Computed values

r²SCAN run on NiPdAg (P4/nmm) finished: bulk resistivity times mean free path along the axis where the product is largest = 12.6 ×10⁻¹⁶ Ω m², degree of spin polarization of the current = 35 %
DFT-LDA run on MgSnO2 (I4mm), +1% biaxial strain in the (100) plane, other dimensions held (remark: without LO-TO splitting) finished: top zone-centre optical mode = 582 cm⁻¹
r²SCAN+rVV10 run on BiF5 (I4/m) finished: ΔE_f = -1.98 eV atom⁻¹
r²SCAN run on VMn2Se4 (C2/m) finished: Mn 3d PDOS per atom integrated over occupied states = 5.3, Mn 3d-band center vs. E_F (occupied states) = -3.62 eV, V 3d PDOS per atom integrated over occupied states = 3.7, V 3d-band center vs. E_F (occupied states) = -1.83 eV, Se 4p PDOS per atom integrated over occupied states = 4.8, Se 4p-band center vs. E_F (occupied states) = -3.42 eV
r²SCAN run on CdAuCsSe2 (Cmme), biaxially strained by +0.75% in the (001) plane finished: lowest optical-branch frequency at the BZ center (negative for an imaginary mode) = 28.34 cm⁻¹, ⟨ε_∞⟩ = 5.074, directionally averaged long-wavelength refractive index = 2.253
r²SCAN+rVV10 run on a-GeTeSe (atomic ratio Ge:Te:Se = 33:47:20) (remark: a learned potential made the glass) finished: dens. = 5.05 g/cm^3
r²SCAN run on AuYLa (Amm2) finished: optical absorption per unit volume of a small spherical particle in water between 400 and 700 nm = 23 μm²/μm³, optical absorption per unit volume of a small spherical particle in water between 700 and 1350 nm = 5.2 μm²/μm³
HSE run on a-Y2O3, gold substituting for yttrium (Au(Y)) (remark: this method missed its lab check; a learned potential made the glass; only 2 of 6 sites gave a value) finished: σ[ε_vert(0→+1) − E_VBM] over sites = 0.23 eV
HSE run on SnPd7Sb2Te2 (I4/mmm) finished: computed band gap with SOC = 0.00 eV
HSE run on SnScAuS3 (Pnma) finished: computed minimum direct band gap = 1.65 eV, computed band gap with SOC = 0.56 eV, computed SOC-corrected minimum direct gap = 1.59 eV
r²SCAN run on Zn3Cr4Ta2C3 (C2/c) finished: electric field gradient V_zz at Ta = 5.53 ×10²¹ V/m², Ta quadrupolar asymmetry parameter η_Q = 0.15, magnitude of C_Q(Ta) = 424 MHz, Ta NQR frequency ν_NQR (highest line) = 90.6 MHz
r²SCAN run on Co2Re5P12 (Pnnm) finished: ΔE_f = -0.47 eV atom⁻¹
r²SCAN+rVV10 run on NiTa2Se7 (C2/m) finished: incompressibility = 39 GPa
r²SCAN+U run on MoCrGaO6 (P42nm) finished: energy above the convex hull = 45 meV atom⁻¹, mass per unit volume = 5.60 g/cm^3
r²SCAN run on CoSnSi2 (Pmmn) finished: mean atomic volume = 16.1 Å³ per atom
DD-RSH-CAM run on InCdAgS3 (Cm), indium on the cadmium site (In(Cd)) finished: donor level (+1/0) above E_v = 1.70 eV, donor level (+1/0) below E_c = 0.02 eV